DFT results

Compound & Symmetry & Method & Result \\
\hline
W5Nb4 & No. 139 & PET-OMat-S (machine-learned potential) & unit cell volume 306.1 Å³; number of atoms in the cell 18; volume per atom 17.01 Å³ \\
Nb12ZnAl3 & Pmmm & r2SCAN & volume of the unit cell 277.1 Å³; number of formula units Z 1; volume per atom 17.32 Å³ \\
MgTi3C2N2 & P-3m1 & r2SCAN & volume of the conventional unit cell 238.8 Å³; number of atoms in the cell 24 \\
rhombohedral indium monoselenide & - & vdW-DF-C09 & unit cell volume (hexagonal axes, Z = 6) 348.8 Å³; volume per atom 29.07 Å³ \\
rock-salt PbTe & Fm-3m & WC & unit-cell volume (Z = 4) 269.9 Å³ \\
TaTlK2S4 & No. 121 & r2SCAN & volume of the conventional unit cell (16 atoms) 465.8 Å³ \\
AuInSn & F-43m & LDA & cell volume V 278.3 Å³; number of formula units Z 4 \\
ThPt3B & P4mm & PBE & cell volume 84.35 Å³; number of atoms in the cell 5 \\